DFT results

rhombohedral Cs4PtP2 [R-3m]
functional: r2SCAN+rVV10
largest spin moment within a sphere: 0.46 μB

Ba2CaRhO6 [Fm-3m]
functional: DFT (r2SCAN)
largest spin moment within a sphere: 1.25 μB

monoclinic VCu2Au8 [C2/m]
functional: DFT (r2SCAN)
largest spin moment within a sphere: 2.28 μB

orthorhombic TaCoAu [Cmcm]
functional: DFT (r2SCAN)
largest spin moment within a sphere: 1.17 μB

Fe3InGe2 [P6/mmm]
functional: DFT (r2SCAN)
largest spin moment within a sphere: 2.34 μB

hexagonal CrV4S8 [P6_3/mmc]
functional: DFT (r2SCAN)
largest spin moment within a sphere: 2.68 μB
best other order less best altermagnet: -27 meV per magnetic atom

tetragonal MnCu5Ge2 [P4/mmm]
functional: DFT (r2SCAN)
largest spin moment within a sphere: 3.66 μB

orthorhombic CuZnPu2O8 [Cmmm]
functional: r2SCAN+U
largest spin moment within a sphere: 1.93 μB

V12InAl3 [Pmmm]
functional: DFT (r2SCAN)
largest spin moment within a sphere: 1.32 μB

orthorhombic CeZn3 [Cmcm]
functional: DFT (r2SCAN)
largest spin moment within a sphere: 0.92 μB

tetragonal CrTiF6 [I4/mmm]
functional: r2SCAN+U
largest spin moment within a sphere: 3.11 μB

trigonal CoGaIO6 [P-31c]
functional: DFT (r2SCAN)
largest spin moment within a sphere: 2.62 μB
mean spin splitting in the top 1 eV of filled states: 0.008 eV
mean spin splitting in the bottom 1 eV of empty states: 0.006 eV
best other order less best altermagnet: 3.8 meV per magnetic atom

U2O2Cl5 [Cmmm]
functional: r2SCAN+U
largest spin moment within a sphere: 1.27 μB

Co2ZnGe [P4/mmm]
functional: DFT (r2SCAN)
largest spin moment within a sphere: 0.81 μB
best other order less best altermagnet: -8.9 meV per magnetic atom

tetragonal GdCo2Si2 [I4/mmm]
functional: DFT (r2SCAN)
largest spin moment within a sphere: 7.11 μB

rhombohedral Sc4CoPd2 [R-3m]
functional: DFT (r2SCAN)
largest spin moment within a sphere: 1.20 μB

TiVAt6 [P-31m]
functional: r2SCAN+rVV10
largest spin moment within a sphere: 2.45 μB

orthorhombic CuCrSnTe4 [Imma]
functional: r2SCAN+rVV10
largest spin moment within a sphere: 3.13 μB
best other order less best altermagnet: -31 meV per magnetic atom

tetragonal HfFeIn5 [P4/mmm]
functional: DFT (r2SCAN)
largest spin moment within a sphere: 2.45 μB

Y12Cr5C15 [P-62m]
functional: DFT (r2SCAN)
largest spin moment within a sphere: 0.42 μB

monoclinic Tl2PdF8 [C2/m]
functional: DFT (r2SCAN)
largest spin moment within a sphere: 1.34 μB

trigonal Ba3Np2PuO9 [P-3m1]
functional: r2SCAN+U
largest spin moment within a sphere: 3.55 μB

trigonal CoRhSb2 [P-3m1]
functional: DFT (r2SCAN)
largest spin moment within a sphere: 0.60 μB

cubic CoRhGa2 [Fm-3m]
functional: DFT (r2SCAN)
largest spin moment within a sphere: 1.20 μB